r2SCAN predicts that MgCoSb [P4/nmm, no. 129] has an average net Bader charge per Mg atom of 1.59 e, an average net Bader charge per Co atom of -0.54 e and an average net Bader charge per Sb atom of -1.05 e.